Simulation summary

formula & method & remark & result \\
\hline
Ta2O5(110) grown on Zn3P2(101) & r2SCAN+rVV10 & - & work of separation per unit area 1.10 J/m²; smallest cross-interface atomic separation 1.97 Å; interface dipole Δ -0.37 eV \\
Sb2Te(0001) grown on Sr3BiN(110) & r2SCAN+rVV10 & this method failed a lab check: work of separation & work of separation per unit area 0.602 J/m² \\
YAg(110) grown on TmAu(110), lattice match 2 & r2SCAN+rVV10 & - & work of separation per unit area 2.25 J/m²; smallest cross-interface atomic separation 2.94 Å; ΔΦ (film relative to the substrate) -0.148 eV \\
Ti2N(111) grown on TiSi2(111) (Fddd) & r2SCAN+rVV10 & - & work of separation per unit area 3.33 J/m²; smallest cross-interface atomic separation 1.87 Å; ΔΦ (film relative to the substrate) -0.274 eV \\
Ba3As14(001) grown on KI(100) & r2SCAN+rVV10 & - & work of separation per unit area 0.15 J/m²; smallest cross-interface atomic separation 3.38 Å; interface dipole Δ 0.09 eV \\